When orthorhombic Pd4SnTe (space group Cmcm) is calculated with DFT (r2SCAN), the electric field gradient (EFG) V_zz at tin nuclei is 5.68 ×10²¹ V/m², the electric field gradient asymmetry η at the tin nucleus is 0.10, the electric field gradient (EFG) V_zz at tellurium nuclei is 7.16 ×10²¹ V/m² and the electric field gradient asymmetry η at the tellurium nucleus is 0.37.
When trigonal Ba2BeH6 (space group P-3m1) is calculated with DFT (r2SCAN), the energy above the ground-state hull is 97 meV atom⁻¹, the cohesive energy is 2.90 eV per atom and the density is 4.33 g cm⁻³.
We ran DFT (r2SCAN) on MgCd2Te3 (space group Cc) and found that its bulk modulus B_0 is 39 GPa.
When hexagonal La2ScZn3 (space group P63/mmc) is calculated with DFT (r2SCAN) (remark: elastically unstable), the elastic stiffness constant C11 is 54.2 GPa, the elastic stiffness constant C12 is 60.5 GPa, the elastic stiffness constant C13 is 40.2 GPa, the elastic stiffness constant C33 is 110 GPa and the elastic stiffness constant C44 is 26.0 GPa.
When orthorhombic ordered Ba0.5Sr0.5NiZnGe2 (space group C222) (pressure: 12 GPa) is calculated with SCAN+rVV10, the D(E) averaged from about 0.2 eV below to about 0.2 eV above E_F is 0.437 states/eV per atom.
We ran DD-RSH-CAM on S incorporated on the O sublattice (SO) in monoclinic Nb2P4O15 (space group P21) (position 2a, x/a = 0.16, y/b = 0.21, z/c = 0.32) (remark: further charges may be stable) and found that its (0/+) charge transition level above the VBM is 4.40 eV and its (0/+) charge transition level below the CBM is 3.50 eV.
We ran DFT (r2SCAN) on Na4Cd2Si3O10 (space group C2/c) and found that its effective mass of electrons along the crystallographic b axis is 0.44 mₑ, its electron mass 4° off the ab-plane normal is 0.45 mₑ and its electron effective mass at 4° from the a axis is 0.47 mₑ.
When cubic RhZnSn (space group F-43m) is calculated with hybrid DFT (HSE06), the wavenumber of the lowest-lying optical phonon at the Brillouin zone centre (negative if imaginary) is 152.3 cm⁻¹.
When a film of cubic lanthanum monotelluride (100) on rhombohedral thallium bismuth telluride (10-14) is calculated with r2SCAN+rVV10 (remark: this method failed a lab check: work of separation), the interface separation energy is 1.31 J m⁻².
When orthorhombic RbNa8Ga3P6 (space group Pnma) is calculated with r2SCAN shifted to the HSE06 gap, the n (E ∥ a, λ = 589 nm) is 3.34, the refractive index n along [010] at λ = 589 nm is 2.41 and the n_c(589 nm) is 3.47.
When trigonal Ti3TaIn2C2 (space group P3m1) is calculated with hybrid DFT (HSE06), the D(E) averaged from about 0.2 eV below to about 0.2 eV above E_F is 0.257 states/eV per atom.
We ran r2SCAN+rVV10 on the (11-28) surface of La2PdSb2 (space group P63mc) (ending in La2PdSb2 over La2PdSb2) and found that its averaged surface energy E_surf is 1.04 J m⁻² and its directionally averaged mean tensile surface stress f is 0.6 N/m.
When orthorhombic YOS (space group Cmce) (temperature: 600 K) is calculated with DFT (r2SCAN), the cubic-to-harmonic force ratio in percent at classical thermal displacements is 22, the percent of heat-carrying phonon scattering due to four-phonon processes is 11 and the 100 × κ_C/(κ_P + κ_C) is 13.
When Im-3m Mo(110) on Fm-3m BaO(100) is calculated with r2SCAN+rVV10 (remark: this method failed a lab check: work of separation), the interface separation energy is 1.17 J m⁻².
When monoclinic Rh3Te4 (space group C2/m) is calculated with DFT (r2SCAN), the elastic stiffness constant C44 is 41.0 GPa, the elastic stiffness constant C55 is 39.2 GPa, the elastic stiffness constant C66 is 40.6 GPa, the elastic stiffness constant C15 is -15.7 GPa, the elastic stiffness constant C25 is 8.4 GPa and the elastic stiffness constant C35 is 8.5 GPa.
When GeSiO4 (space group P3121) is calculated with DFT (r2SCAN), the elastic stiffness constant C11 is 73.8 GPa, the elastic stiffness constant C12 is 20.8 GPa, the elastic stiffness constant C13 is 22.6 GPa, the elastic stiffness constant C33 is 113 GPa, the elastic stiffness constant C44 is 47.0 GPa and the elastic stiffness constant C14 is 6.7 GPa.
We ran DFT (r2SCAN) on Pd6PtIn (space group C2/m) and found that its optical absorption per unit volume of a small spherical particle in water between 400 and 700 nm is 17 μm²/μm³ and its optical absorption per unit volume of a small spherical particle in water between 700 and 1350 nm is 3.4 μm²/μm³.
We ran hybrid DFT (HSE06) on the neutral Si self-interstitial (Si_i) in trigonal ordered Sr0.5Ca0.5ZnSi (space group P-3m1) (24-atom cell, chemical potentials of the pure elements) (remark: doubtful: it includes the strain energy of another functional's geometry) and found that its formation energy E_f is 2.50 eV.
When tetragonal ordered ZnSn0.5Si0.5As2 (space group I-4) is calculated with DFT (r2SCAN), the bulk modulus B_0 is 69 GPa.
We ran r2SCAN+rVV10 on orthorhombic Ca3Pt2Bi3 (space group Cmcm) and found that its lightness in the CIE L*a*b* color space is 72, its CIELAB a* is 2, its color parameter b* is -1 and its CIELAB chroma C* is 2.
We ran DFT (r2SCAN) on monoclinic Nd3Si2S8I (space group C2/c) (temperature: 600 K) and found that its a-axis phonon thermal conductivity κ_ph is 0.56 W/(m·K), its b-direction phonon thermal conductivity k_ph is 0.58 W/(m·K) and its phonon thermal conductivity parallel to c is 0.66 W/(m·K).
We ran r2SCAN and r2SCAN+rVV10 on wurtzite indium(III) phosphide (remark: signs depend on the cell's orientation) and found that its electronic term of the EO tensor element r33 is -3.49 pm/V, its electronic term of the EO tensor element r13 is 1.28 pm/V and its electronic term of the EO tensor element r51 is 1.24 pm/V.
We ran r2SCAN+rVV10 on orthorhombic AsTe3 (space group Cmmm) and found that its partial DOS of As 4s states at E_F per eV and As atom is 0.039, its partial DOS of As 4p states at E_F per eV and As atom is 0.47, its partial DOS of Te 5s states at E_F per eV and Te atom is 0.034 and its partial DOS of Te 5p states at E_F per eV and Te atom is 0.48.
When Sr on Ag's site in AgZn2InTe4 (space group I-42m) is calculated with hybrid DFT (HSE06) (remark: further charges may be stable), the (-/+) charge transition level above the VBM is 1.51 eV and the (-/+) charge transition level below the CBM is 0.02 eV.